DFT results

With r²SCAN+rVV10, we obtain for InGa3Te4 in Pm, monoclinic a conventional cell volume of 762.2 Å³ and a number of atoms in the cell of 24. Calculations on LaAlGe in P-6m2, hexagonal with GGA-PBEsol yield a conventional cell volume (3 atoms) of 68.44 Å³. Calculations on LiMn2Te3 in Imm2 with r²SCAN yield a conventional cell volume (12 atoms) of 372.2 Å³. With r²SCAN, we obtain for Sr2CuAgP2 in P-6m2, hexagonal a conventional cell volume of 132.7 Å³ and a number of atoms in the cell of 6. Calculations on LaTiIr2Ga in I-4m2 with vdW-DF-cx yield a conventional cell volume of 190.6 Å³ and a number of atoms in the cell of 10. Calculations on LaSn2Bi in P4/mmm with r²SCAN yield a conventional cell volume of 116.2 Å³ and a number of atoms in the cell of 4. With r²SCAN+rVV10, we obtain for Sr2BiO3I in P2_1/m, monoclinic a conventional cell volume of 325.8 Å³ and a number of formula units Z of 2. Calculations on In4Ga3P7 in R3m, rhombohedral with r²SCAN yield a conventional cell volume (hexagonal axes, Z = 3) of 981.9 Å³. With r²SCAN, we obtain for KCoZrS3 in Cmcm, orthorhombic a conventional cell volume (24 atoms) of 516.7 Å³. With r²SCAN+rVV10, we obtain for RbReO4 in Pnma, orthorhombic a conventional cell volume of 432.7 Å³, a number of formula units Z of 4 and a volume per atom of 18.03 Å³. Calculations on Al2AsSb in R3m, rhombohedral with GGA-PBE yield a conventional cell volume (hexagonal axes) of 321.9 Å³ and a number of formula units Z of 3. With PET-OMat-S+D3(BJ) (machine-learned potential), we obtain for MgHgCl2Br2 in Cm, monoclinic a conventional cell volume of 316.3 Å³, a number of atoms in the cell of 12 and a volume per atom of 26.35 Å³. With r²SCAN, we obtain for CsLi2Ga2Sn2 in R-3m a conventional cell volume (hexagonal axes, Z = 3) of 552.1 Å³ and a volume per atom of 26.29 Å³. Calculations on Nb2MoTe6 in C2/m, monoclinic with r²SCAN+D3(BJ) yield a conventional cell volume of 479.5 Å³, a number of atoms in the cell of 18 and a volume per atom of 26.64 Å³. With GGA-PBE, we obtain for In4P3As in Amm2, orthorhombic a conventional cell volume (16 atoms) of 435.2 Å³. With r²SCAN, we obtain for Sc2CoP in Amm2, orthorhombic a conventional cell volume of 133.8 Å³ and a number of formula units Z of 2. With GGA-PBEsol, we obtain for Zr2PtAl3 in Cmmm, orthorhombic a conventional cell volume (Z = 2) of 207.1 Å³ and a volume per atom of 17.26 Å³. Calculations on Ag2PbMnCl6 in R-3, rhombohedral with r²SCAN+rVV10 yield a conventional cell volume (hexagonal axes, Z = 3) of 759.0 Å³. With r²SCAN, we obtain for CaLaAuGa in F-43m, cubic a conventional cell volume (Z = 4) of 408.9 Å³. Calculations on Cs2ZrCl4Br2 in C2/m, monoclinic with GGA-PBEsol yield a conventional cell volume (Z = 2) of 572.7 Å³. With LDA, we obtain for FeS in P4/nmm, tetragonal a conventional cell volume (4 atoms) of 59.94 Å³. With r²SCAN, we obtain for Mg4AuCu3 in P4/mmm a conventional cell volume of 126.2 Å³ and a number of formula units Z of 1. Calculations on GeSi3O8 in C2/m, monoclinic with MACE-MPA-0 (machine-learned potential) yield a conventional cell volume (24 atoms) of 203.7 Å³. With GGA-PBEsol, we obtain for YScInN3 in Cmmm, orthorhombic a conventional cell volume (Z = 4) of 306.6 Å³ and a volume per atom of 12.78 Å³. With PBE+D3(BJ), we obtain for W2SSe3 in P-3m1, trigonal a conventional cell volume of 230.8 Å³ and a number of atoms in the cell of 12. With GGA-PBEsol, we obtain for Ca2ZnNSb in P4/mmm, tetragonal a conventional cell volume (Z = 1) of 97.88 Å³ and a volume per atom of 19.58 Å³. With r²SCAN, we obtain for Ba3Ag9Au2 in Immm, orthorhombic a conventional cell volume of 677.0 Å³ and a number of atoms in the cell of 28. Calculations on SiBPO6 in P2_12_12_1, orthorhombic with r²SCAN yield a conventional cell volume of 405.4 Å³ and a number of formula units Z of 4. With optB86b-vdW, we obtain for Ba2Sr2BiSbTe in P2_12_12_1, orthorhombic a conventional cell volume of 1069 Å³ and a number of formula units Z of 4. With r²SCAN, we obtain for Mg5Ag2 in Ibam a conventional cell volume (28 atoms) of 567.0 Å³. With r²SCAN, we obtain for Na2Tl2MnO6 in C2/m a conventional cell volume of 297.0 Å³ and a number of formula units Z of 2. Calculations on NbTi5C6 in P-3m1, trigonal with r²SCAN yield a conventional cell volume of 124.0 Å³, a number of atoms in the cell of 12 and a volume per atom of 10.33 Å³.